Simulation summary

tetragonal ZnCo₂Ta₂ (P4/mbm) was studied in r²SCAN, where its volume dependence of the magnetic moment, ∂ln m/∂ln V equals 5.08 and its bulk modulus equals 191 GPa.

Within r²SCAN, monoclinic AgCa₂ (C2/m) is found to have a real part ε1 of the complex permittivity for 633 nm light of -9.6 and an optical dielectric constant (imaginary part, 633 nm) of 5.0.

Within r²SCAN + SOC, holes in trigonal Cu₃CsO₂ (P3̄m1) is found to have a S at carrier concentration 1e+18 cm⁻³ and T = 300 K of 604 uV/K, a S at carrier concentration 1e+19 cm⁻³ and T = 300 K of 408 uV/K, a S at carrier concentration 1e+20 cm⁻³ and T = 300 K of 227 uV/K and a S at carrier concentration 1e+21 cm⁻³ and T = 300 K of 84 uV/K.

trigonal ordered Hg₀.₇₅Zn₀.₂₅S (P3₁21) was studied in AMSET without the carriers' screening of phonons (r²SCAN's bands fitted to HSE06's, with spin-orbit coupling), where its ratio of POP to total scattering rate for holes in the pristine crystal at T = 600 K equals 98 %, its p-type power factor anisotropy at 600 K (AMSET, best-axis peak over worst-axis value at the same doping) equals 2.7, its peak thermoelectric power factor (PF) for holes along the most favorable axis calculated with AMSET at 600 K equals 7.4 μW/(cm K²), its electrical conductivity σ computed with AMSET for 10¹⁹ cm⁻³ hole doping at 600 K equals 5 S/cm and its hole drift mobility μ computed using AMSET at a carrier density of 10¹⁹ cm⁻³ and 600 K equals 3 cm²/(V s).

Interstitial H in B3AsP2 (P3m1) was studied in the study of a defect (r²SCAN, against HSE06's band edges), where its defect formation energy at mid-gap under the most favorable growth conditions equals 2.99 eV.

Within r²SCAN, Ca4SiP (I41/amd) is found to have a calculated E_gap of 0.0 eV.

Li₃Sb(100)/RbI(100) was studied in r²SCAN+rVV10, where its ideal work of separation equals 0.366 J m-2, its minimum distance across the interface d_min equals 2.72 Å and its interface dipole equals 0.464 eV.

tetragonal Cu₂Pd (I4/mmm) was studied in r²SCAN (remark: metallic, and in good metals electrons carry most of the heat), where its κe (Wiedemann–Franz, 300 K) equals 350 W m⁻¹ K⁻¹, its B/G equals 3.85, its speed of sound (longitudinal) equals 4.74 km/s, its shear wave velocity equals 2.08 km/s, its mean acoustic wave velocity equals 2.35 km/s, its Debye temperature equals 301 K and its theoretical minimum κL equals 0.91 W m⁻¹ K⁻¹.

monoclinic In₅Pt (P2₁/m) was studied in r²SCAN, where its interband part of Im ε(ω) at a photon energy of 0.5 eV equals 124, its interband part of Im ε(ω) at a photon energy of 0.75 eV equals 103, its interband part of Im ε(ω) at a photon energy of 1 eV equals 74, its interband part of Im ε(ω) at a photon energy of 1.25 eV equals 53, its interband part of Im ε(ω) at a photon energy of 1.5 eV equals 37 and its interband part of Im ε(ω) at a photon energy of 2 eV equals 24.

Within r²SCANh, MgInF5 (Immm) is found to have a calculated lowest direct band-gap energy E_dir of 6.122 eV.

Within r²SCAN, V2FeNiIr2Al2 (P-4m2) is found to have a principal component of the electric field gradient at the nickel site of -3.99 ×10²¹ V/m², a ηQ(Ni) of 0.47, a Ni NQCC (absolute value) of 15.6 MHz, a highest pure quadrupole resonance frequency of nickel of 8.10 MHz, a principal component of the electric field gradient at the aluminum site of -0.49 ×10²¹ V/m² and a ηQ(Al) of 0.45.

Within r²SCAN + SOC, monoclinic SnAu₃P₇ (P2₁/m) (remark: The undoped crystal's own electrons and holes change the coefficient by 10 μV/K or more up to 10¹⁹ per cm³ at 300 K, up to 10²⁰ at 600 K and up to 10²⁰ at 900 K, and the second set's often at heavier doping and lower temperature too. Those values, of which some even have their sign reversed, hang on the gap, and on giving electrons and holes the same relaxation time. r2SCAN usually makes a gap too narrow. HSE06 gives these bands a gap of 0.47 eV) is found to have a conductivity-to-relaxation-time ratio (undoped, most conductive direction, 300 K) of 0.26 ×10¹⁸ per Ω m s, a conductivity-to-relaxation-time ratio (undoped, most conductive direction, 600 K) of 2.3 ×10¹⁸ per Ω m s, a conductivity-to-relaxation-time ratio (undoped, most conductive direction, 900 K) of 5.8 ×10¹⁸ per Ω m s, an undoped conductivity-to-relaxation-time ratio in the second most conductive principal direction at 300 K of 0.26 ×10¹⁸ per Ω m s, an undoped conductivity-to-relaxation-time ratio in the second most conductive principal direction at 600 K of 2.2 ×10¹⁸ per Ω m s and an undoped conductivity-to-relaxation-time ratio in the second most conductive principal direction at 900 K of 5.2 ×10¹⁸ per Ω m s.

cubic GaRuNiV (F4̄3m) was studied in r²SCAN, where its V atomic magnetic moment μ(V) equals 1.00 μ_B, its Ni atomic magnetic moment μ(Ni) equals 0.85 μ_B and its Ru atomic magnetic moment μ(Ru) equals 0.10 μ_B.

Electrons in Ag6TeO6 (R-3) was studied in r²SCAN + SOC (remark: The undoped crystal's own electrons and holes change the coefficient by 10 μV/K or more up to 10¹⁹ per cm³ at 600 K and up to 10¹⁹ at 900 K, and the second set's often at heavier doping and lower temperature too. Those values hang on the gap, and on giving electrons and holes the same relaxation time. r2SCAN usually makes a gap too narrow. HSE06 gives these bands a gap of 1.20 eV), where its maximum power factor divided by relaxation time at 300 K equals 3.2 ×10¹⁰ W/(m K² s), its maximum power factor divided by relaxation time at 600 K equals 9.0 ×10¹⁰ W/(m K² s) and its maximum power factor divided by relaxation time at 900 K equals 16 ×10¹⁰ W/(m K² s).

Within r²SCAN, trigonal Ga₂Zn₂MgLa (P3̄m1) is found to have an interband part of Im ε(ω) at a photon energy of 3 eV of 15 and an interband part of Im ε(ω) at a photon energy of 5 eV of 8.0.

tetragonal HoBa₂O₃Cl (P4/nmm) was studied in r²SCAN, where its electron effective mass in the ab plane equals 0.54 m_0 and its conduction-band effective mass along c equals 3.5 m_0.

orthorhombic MnCrP₂ (Pmn2₁) was studied in r²SCAN, where its plasma frequency ωp equals 2.56 eV, its root-mean-square Fermi velocity equals 3.72 ×10⁵ m/s, its ρ0λ product equals 30.0 ×10⁻¹⁶ Ω m², its min. plasma freq. equals 2.15 eV, its maximum plasma frequency equals 2.76 eV and its ρ0λ along the best axis equals 26.4 ×10⁻¹⁶ Ω m².

Within r²SCAN+rVV10, single-layer arsenene in contact with Rh(100) (remark: the sheet didn't stay whole) is found to have an unrelaxed work of adhesion of 2.72 J m-2, a vertical distance between the monolayer and the surface of 2.03 Å, a work function Φ of the contact of 5.19 eV and a VL shift on addition of the two-dimensional layer of -0.548 eV.

monoclinic Ca₂SrI₆ (C2/m) was studied in r²SCAN+rVV10 shifted to the HSE06 gap, where its long-wavelength index of refraction equals 1.91, its electronic part of the relative permittivity (εel) equals 3.63, its real part of the complex refractive index at 589 nm equals 1.96, its optical birefringence (λ → ∞) equals 0.018, its birefringence at 589 nm equals 0.020 and its Abbe number (νd) equals 25.

F-43m BP(110) on F-43m GaN(110) was studied in r²SCAN+rVV10, where its valence band step from GaN to BP equals 1.86 eV.

Within r²SCAN, NiTaO4 (I41md) is found to have a maximum local magnetic moment of 0.97 μ_B, a μ_0M_s of 0.18 T and a ferromagnetic stabilization energy relative to the lowest competing magnetic order of 28 meV per magnetic atom.

Within r²SCAN, tetragonal BiAc₂O₂ (I4/mmm) is found to have a shear modulus of 29 GPa and a Young's modulus E of 75 GPa.

orthorhombic Cu₂Sr₂O₅ (Pbam) (uniaxial [100] strain of -1.2%) was studied in HSEsol, where its strain energy equals 0.790 meV per atom and its stress along the uniaxial loading direction (positive for tension) equals -1.790 GPa.

Within r²SCAN, tetragonal Pd₆RhCr (P4/mmm) (remark: metallic, and in good metals electrons carry most of the heat) is found to have a B/G of 2.68, a speed of sound (longitudinal) of 4.93 km/s, a shear wave velocity of 2.46 km/s, a mean acoustic wave velocity of 2.76 km/s, a Debye temperature of 335 K and a theoretical minimum κL of 0.91 W m⁻¹ K⁻¹.

Within r²SCAN, hexagonal Ag₆La₂Ca (P6/mmm) is found to have a first-neighbor distance r(Ag–Ag) of 2.74 Å, a shortest Ca–Ag distance of 3.31 Å and a shortest La–Ag distance of 3.33 Å.

Al on Zn's site next to Cl on Se's site in zinc-blende ZnSe (F-43m) was studied in r²SCAN (remark: the host may rearrange around Al_Zn–Cl_Se(0)), where its (2+/0) CTL above the VBM equals 1.67 eV.

Within r²SCAN-L, Mo2N (P42/mnm) is found to have a heat of formation of -0.3 eV atom⁻¹. Measurements on Mo2N (phase not stated) find a formation enthalpy of -19.5 kcal/mol (298.15 K, combustion calorimetry).

Within r²SCAN, hexagonal RhMg₂P (P6₃/mmc) is found to have a magnetic moment of 0.0 Bohr magnetons per atom.

K5Li2NdF10 (Pnma) was studied in r²SCAN (remark: 4f levels left out), where its hull distance equals 0.0 meV per atom and its theoretical density equals 3.31 g/cc. When it is measured, the density is 3.26 g/cm³ (orthorhombic, from lattice constants).

Within PET-MAD-S 1.6 (machine-learned potential), monoclinic Hf₃Sr₂S₈ (C2/m) (external pressure of 6 GPa) is found to have a mean atomic volume of 23 Å3/atom.

Within HSE, the vacancy–H complex (V_Hf–Hᵢ) in ordered Hf₀.₅Zr₀.₅O₂ (Pc) (alloy in an ordered configuration) (remark: the host may rearrange around v_Hf–H_i(+1); v_Hf(0) can rearrange into a lower defect; the host may rearrange around v_Hf(0); v_Hf can rearrange into a lower defect) is found to have a pairing energy for V_Hf[0] + Hᵢ[1+] → (V_Hf-Hᵢ)[1+] (> 0 is attractive) of 1.28 eV.

Within r²SCAN, orthorhombic ScY₃ (Pmm2) is found to have a calculated E_gap of 0.0 eV.